Computed values

1. InAl4As3Sb2 [Imm2]: PET-OMAD-S (machine-learned potential) wavenumber of the lowest-lying optical phonon at the Brillouin zone centre (negative if imaginary) 48.02 cm-1, average linear CTE at 300 K 3.126 ppm/°C, thermodynamic Grüneisen parameter γ_th at 300 K 0.370, C_p at 300 K 228.0 J/(mol K), S_298.15 334.8 J/(mol K)
2. Co2NiAl [P4/mmm], at 12 GPa: PBEsol+DMFT electronic specific heat coefficient 40.16 mJ/(mol K²)
3. VSn2 [Fddd]: DFT-r2SCAN heat capacity at 50 K and constant volume 29.1 J/(mol K), heat capacity at 100 K and constant volume 53.4 J/(mol K), heat capacity at 200 K and constant volume 67.8 J/(mol K), heat capacity at 298 K and constant volume 71.4 J/(mol K), heat capacity at 600 K and constant volume 74.1 J/(mol K), heat capacity at 1000 K and constant volume 74.4 J/(mol K)
4. YAu3Ga3 [P2_1/m]: DFT-r2SCAN hull distance 8 meV atom⁻¹, cohesive energy (E_coh) 3.80 eV atom⁻¹, D(E_F) 0.38 per eV per atom, bare electronic specific heat coefficient γ 6.30 mJ/(mol K²), crystal density 11.16 g/cm^3, spin-orbit-corrected formation energy per atom -0.552 eV atom⁻¹
5. Ti12Zn3Sn [Pmmm]: DFT-r2SCAN hull distance 21 meV atom⁻¹, cohesive energy (E_coh) 4.16 eV atom⁻¹, D(E_F) 0.61 per eV per atom, bare electronic specific heat coefficient γ 22.9 mJ/(mol K²), crystal density 5.58 g/cm^3, spin-orbit-corrected formation energy per atom -0.167 eV atom⁻¹
6. Y5Mn2C7 [Cmmm]: DFT-r2SCAN hull distance 61 meV atom⁻¹, cohesive energy (E_coh) 6.11 eV atom⁻¹, D(E_F) 0.15 per eV per atom, bare electronic specific heat coefficient γ 4.9 mJ/(mol K²), crystal density 5.34 g/cm^3
7. Co5Ir3 [C2/c]: DFT-r2SCAN hull distance 34 meV atom⁻¹, cohesive energy (E_coh) 5.59 eV atom⁻¹, D(E_F) 0.90 per eV per atom, bare electronic specific heat coefficient γ 16.88 mJ/(mol K²), crystal density 14.76 g/cm^3, spin-orbit-corrected formation energy per atom 0.027 eV atom⁻¹
8. Pt9InAl2 [P4/mmm]: DFT-r2SCAN hull distance 13 meV atom⁻¹, cohesive energy (E_coh) 5.68 eV atom⁻¹, D(E_F) 0.68 per eV per atom, bare electronic specific heat coefficient γ 19.2 mJ/(mol K²), crystal density 17.51 g/cm^3, spin-orbit-corrected formation energy per atom -0.598 eV atom⁻¹
9. NaGe3P3 [Pmc2_1]: DFT-r2SCAN heat capacity at 50 K and constant volume 40.6 J/(mol K), heat capacity at 100 K and constant volume 88.9 J/(mol K), heat capacity at 200 K and constant volume 138.6 J/(mol K), heat capacity at 298 K and constant volume 156.1 J/(mol K), heat capacity at 600 K and constant volume 169.4 J/(mol K), heat capacity at 1000 K and constant volume 172.9 J/(mol K)
10. Ca2NbWO6 [P21/c]: r2SCAN+U S_vib(50 K) 10 J/(mol K), S_vib(100 K) 46 J/(mol K), S_vib(200 K) 131 J/(mol K), S_vib(298 K) 202 J/(mol K), S_vib(600 K) 355 J/(mol K), S_vib(1000 K) 478 J/(mol K)
11. MgZrRhAl [F-43m]: DFT-r2SCAN S_vib(50 K) 7.2 J/(mol K), S_vib(100 K) 30.8 J/(mol K), S_vib(200 K) 77.6 J/(mol K), S_vib(298 K) 111.6 J/(mol K), S_vib(600 K) 178.0 J/(mol K), S_vib(1000 K) 228.0 J/(mol K)
12. Ni7Pt5 [C222]: DFT-r2SCAN hull distance 37 meV atom⁻¹, cohesive energy (E_coh) 5.16 eV atom⁻¹, D(E_F) 0.73 per eV per atom, bare electronic specific heat coefficient γ 20.6 mJ/(mol K²), crystal density 14.85 g/cm^3, spin-orbit-corrected formation energy per atom -0.076 eV atom⁻¹
13. La5Bi [Cmmm]: DFT-r2SCAN hull distance 99 meV atom⁻¹, cohesive energy (E_coh) 4.02 eV atom⁻¹, D(E_F) 1.18 per eV per atom, bare electronic specific heat coefficient γ 16.62 mJ/(mol K²), crystal density 7.20 g/cm^3, spin-orbit-corrected formation energy per atom -0.344 eV atom⁻¹
14. In4SbAs3 [P-43m]: r2SCAN+rVV10, harmonic, at constant volume C_v (r2SCAN, harmonic, T = 298 K) 190.4 J/(mol K)
15. Mg4PtAu3Sb4 [P-43m]: PET-OMAD-S (machine-learned potential) average linear CTE at 300 K 14.32 ppm/°C, thermodynamic Grüneisen parameter γ_th at 300 K 1.881, C_p at 300 K 293.4 J/(mol K), S_298.15 463.8 J/(mol K)
16. Ba2Sr6Pd [Fm-3m]: DFT-r2SCAN hull distance 4 meV atom⁻¹, cohesive energy (E_coh) 2.27 eV atom⁻¹, D(E_F) 0.69 per eV per atom, bare electronic specific heat coefficient γ 14.58 mJ/(mol K²), crystal density 3.16 g/cm^3